Calculated properties

According to LAK, Ni3PtGe2Si2 in Amm2, #38 has a density of states within about 0.2 eV of the Fermi level of 0.268 states/eV per atom.
At the HSE06+D3 level, Kr in Fm-3m, #225 (external pressure of 2 GPa) shows a volume of 38 Å³ per atom.
In the lab, Ti (P63/mmc) shows a cohesive energy of 468.92 kJ/mol (hcp). At the r2SCAN meta-GGA level, α-Ti shows a cohesive energy of 4.65 eV per atom.
At the r2SCAN meta-GGA level, the (110) surface of NiB in I41/amd (no spin) shows a work function of 5.3 eV.
At the r2SCAN meta-GGA level, BiAuO2 in P21/m shows an electron Frohlich coupling of 1.44, an electron polaron binding of 45 meV, an electron polaron mass of 0.45 m_e, a hole Frohlich coupling of 2.52, a hole polaron binding of 81 meV and a hole polaron mass of 1.8 m_e.
According to r2SCAN meta-GGA, Rb5ClI4 in Immm has an energy of formation of -1.9 eV per atom.
At the r2SCAN meta-GGA level, a neutral copper vacancy (VCu) in Cu2CaO3 in Cmmm, #65 (Cu-rich) shows a unrelaxed formation energy of 3.09 eV and a change of net moment of 1 μB.
According to r2SCAN meta-GGA, KLi3Np2S6 in C2/m has a volume of 24 Å³ per atom.
According to r2SCAN+U+rVV10, Mo2TlO2Cl7 in Pmmn, #59 has a gap slope with pressure of -77.2 meV/GPa, a calculated gap slope with log volume of 1.22 eV, a calculated least direct gap slope with log volume of 1.25 eV, a log moment slope with log volume of 0.07 and a hydrostatic bulk modulus of 15.7 GPa.
According to DFT (PBEsol), SnPb3Se3Te in Amm2, #38 has a volume of 29 Å³ per atom.
According to r2SCAN+U, glaserite-type Na3FeP2O8 has an electron density of states mass of 25 m_e, an effective density of conduction states at 300 K of 3.1e+21 per cm³, a distance to the next conduction band of its spin of 0.00 eV, a hole mass of 12 m_e, a hole density of states mass of 11 m_e and an effective density of valence states at 300 K of 8.8e+20 per cm³.
According to PET-MAD-S 1.6 (machine-learned potential), In4AuIrCaSr in P1, #1 ((001) plane strained biaxially by +2%) has a volume of 24 Å³ per atom.
At the r2SCAN+rVV10 level, Bi2InAu4Sb in I4/mmm, #139 shows a mean Bader basin volume (Au) of 25.1 Å³, a mean Bader basin volume (In) of 19.6 Å³, a mean Bader basin volume (Bi) of 23.6 Å³ and a mean Bader basin volume (Sb) of 23.8 Å³.
According to r2SCAN meta-GGA, CuPtTi2 in P4/mmm, #123 has a width of hyperbolic range of 0.00 eV and a mean interband ε2 from 800 to 2500 nm of 37.
According to r2SCAN+rVV10, In2CdPo4 in I-4, #82 has an electrons per atom (filled shells, Cd 4d) of 10, a band centre from the valence band top (filled shells, Cd 4d) of -8.59 eV, an electrons per atom (filled shells, In 5s) of 1.2, a band centre from the valence band top (filled shells, In 5s) of -5.47 eV, an electrons per atom (filled shells, In 5p) of 1.7 and a band centre from the valence band top (filled shells, In 5p) of -3.88 eV.
According to r2SCAN meta-GGA, IrFr2F6 in I4/mmm, #139 has an effective density of valence states at 300 K of 3e+21 per cm³, a distance to the next valence band of its spin of 0.00 eV and a distance to the valence top of the other spin of 0.25 eV.
According to DFT (PBEsol), ZnBeSeTe in R3m, #160 (+3% strain applied along the [1-100] axis) has a lowest optical phonon at the zone centre (negative if imaginary) of 59.94 cm⁻¹.
According to r2SCAN+rVV10, K3SiPo3 in C2/m, #12 has a field gradient Vzz (Si) of -2.25 ×10²¹ V/m² and a field gradient's asymmetry (Si) of 0.03.
At the r2SCAN meta-GGA level, Zr2MnAu in P4/mmm shows a states at the Fermi level of 0.62 per eV per atom.
According to r2SCAN meta-GGA, SnAgMg14 in P4/mmm, #123 has a shear modulus of 19.5 GPa, a Young's modulus of 50.8 GPa, a Poisson ratio of 0.30, a density of 2.68 g/cm³, a hydrostatic bulk modulus of 43.4 GPa and a universal anisotropy index of 1.1.
At the r2SCAN meta-GGA level, AuSr2Si3 in Fmmm, #69 shows an absorption of a small sphere in water (400 to 700 nm) of 10 μm²/μm³ and an absorption of a small sphere in water (700 to 1350 nm) of 6.3 μm²/μm³.
According to r2SCAN+U+rVV10, RhFeKCl6 in P312, #149 has a site moments (Fe) of 3.61 μB and a site moments (Cl) of 0.03 μB.
At the SevenNet-l3i5+D3(BJ) (machine-learned potential) level, PbMn2I6 in C2/m (remark: without LO-TO splitting) shows a top optical phonon of 167 cm⁻¹.
At the r2SCAN meta-GGA level, Sc2TmLi3Se6 in C2/m, #12 shows a mean electron mass of 0.59 electron masses.
When InN (wurtzite, P63mc) is measured, the Debye temperature is 660 K (calorimetric, calorimetry). According to r2SCAN meta-GGA, InN in F-43m has a mean phonon frequency of 333 cm-1, a Debye temperature of the mean phonon frequency of 639 K, a widest phonon gap of 227 cm-1, a zero point energy of 61.9 meV/atom and an isochoric specific heat at 298 K of 0.301 J/(g K).
At the HSE06 hybrid DFT level, Ag3In2GaSe6 in C2 (temperature: 300) shows a lattice thermal conductivity in its best direction at 300 K by the Boltzmann equation in HSE06 of 1.19 W/(m K), a mean lattice thermal conductivity with one isotope of each element at 300 K by the Boltzmann equation in HSE06 of 1.14 W/(m K), a share of the heat-carrying phonons' scattering that is by four-phonon collisions at 300 K by the Boltzmann equation in HSE06 of 24.4 %, a free path beyond which half of the heat is carried at 300 K by the Boltzmann equation in HSE06 of 57.8 nm, a lattice thermal conductivity along a at 300 K by the Boltzmann equation in HSE06 of 1.15 W/(m K) and a lattice thermal conductivity along b at 300 K by the Boltzmann equation in HSE06 of 1.05 W/(m K).
At the r2SCAN+U level, NiCuLiF6 in P42nm, #102 shows a site moments (Cu) of 1.20 μB and a site moments (Ni) of -1.68 μB.
According to HSE06 hybrid DFT, a fluorine atom occupying an oxygen lattice site (FO) in Cu2BiLaO2Se2 in P4mm, #99 has a transition level above valence band (+1/0) of 1.01 eV and a transition level below conduction band (+1/0) of 0.00 eV.
At the r2SCAN+rVV10 level, TbTlP2Se6 in P21, #4 shows a distance to the next valence band of 0.09 eV.
At the r2SCAN meta-GGA level, Al3Ni2La in Cmcm, #63 shows a net moment of 0.0 μB per atom.
At the r2SCAN+U+rVV10 level, NiOF3 in P-1, #2 shows a gap slope with pressure of -8.4 meV/GPa, a calculated gap slope with log volume of 0.19 eV, a calculated least direct gap slope with log volume of 0.49 eV, a log moment slope with log volume of 0.18 and a hydrostatic bulk modulus of 23.0 GPa.
According to r2SCAN meta-GGA, amorphous Hf42Ti24Si19Al15 oxide (remark: a learned potential made the glass) has a static dielectric constant of 14.734.